{"compound": "Ba₄P₂S", "space_group": "No. 227", "system": "at a temperature of 300 K", "method": "r²SCAN+rVV10", "third-order force as a percentage of the second-order force for classical thermal displacements": 22, "percent 4-phonon contribution to τ⁻¹ of heat-carrying phonons": 6, "Wigner coherence term as a percentage of total κ_L": 8}
{"compound": "TiP2S8", "space_group": "P-4n2", "system": "at 600 K", "method": "r²SCAN+rVV10", "third-order force as a percentage of the second-order force for classical thermal displacements": 23, "percent 4-phonon contribution to τ⁻¹ of heat-carrying phonons": 22, "Wigner coherence term as a percentage of total κ_L": 41}